Crystal & Space group & Case & Method & Remark & Result \\
\hline
Ag3TaS2Te2 & C2 & - & mBEEF & - & theoretical lowest direct bandgap 0.901 eV \\
ZrTi2Co & P4/mmm & - & r2SCAN meta-GGA & - & width of the hyperbolic frequency range 0.00 eV; interband ε2 averaged over 800–2500 nm 44 \\
LaCuSnS3 & P2_1/m & - & DFT (PBEsol) & - & frequency of the lowest Γ-point optical mode (negative values denote imaginary frequencies) 44.09 cm^-1; orientationally averaged electronic relative permittivity εr,∞ 9.450; directionally averaged long-wavelength refractive index 3.074 \\
ordered Cs0.5K0.5GeF3 & Pm & - & HSE06 hybrid DFT & - & theoretical band gap 5.00 eV \\
SrMg2YAu4 & R-3m & neutral vacant Mg site, supercell of 32 atoms & DFT (PBEsol) & - & DOS near EF (about ±0.4 eV) 0.507 states/eV per atom \\
SrAu3Al2 & Pnma & - & r2SCAN meta-GGA & - & bare plasma frequency ωpl 3.34 eV; vF,rms 4.76 ×10⁵ m/s; product of resistivity and mean free path 22.8 ×10⁻¹⁶ Ω m²; plasma frequency along the direction where it is lowest 3.11 eV; ħω_p (max) 3.55 eV; best-axis ρλ 20.0 ×10⁻¹⁶ Ω m² \\
InSnF3 & P2_1/m & - & r2SCAN+rVV10 & elastically unstable & ρ_calc 5.27 g/cm3 \\
Be2CuInS4 & I-42m & in the Be2CuGaS4 lattice & r2SCAN meta-GGA & without LO-TO splitting & highest optical phonon frequency at Γ 583 cm^-1 \\
Y5SbTe5 & C2/m & - & r2SCAN+rVV10 & - & elastic stiffness constant C44 21.2 GPa; elastic stiffness constant C55 45.5 GPa; elastic stiffness constant C66 21.5 GPa; elastic stiffness constant C15 -17.0 GPa; elastic stiffness constant C25 0.8 GPa; elastic stiffness constant C35 17.4 GPa \\
CrHfNbO6 & P42nm & - & r2SCAN+U & - & valence-band separation Ev1 − Ev2 within the VBM spin channel 0.00 eV \\
HfPd2Zn3 & P6/mmm & - & r2SCAN meta-GGA & - & Hf-5d N(EF) per eV per Hf atom 1.65; Pd-4d N(EF) per eV per Pd atom 0.19; Zn-3d N(EF) per eV per Zn atom 0.014 \\
NiInSe2 & Cc & - & r2SCAN meta-GGA & - & resistivity × MFP, worst axis 294 ×10⁻¹⁶ Ω m²; spin polarization P of the electric current -41 % \\